Computed values

BEEF-vdW gives Zr₃Si [P4₂/n] (compare: mixture) a formation energy calculated with the BEEF-vdW functional of -0.568 eV/atom, a σ(ΔEf) over the BEEF-vdW ensemble of 0.088 eV/atom, a spread in the energy relative to the mixture of competing phases of 19 meV atom⁻¹ and an ensemble probability of stability against decomposition into its competing phases of 15 %. Experiment gives it a formation enthalpy of -52 kcal/mol (single crystal, 298.15 K).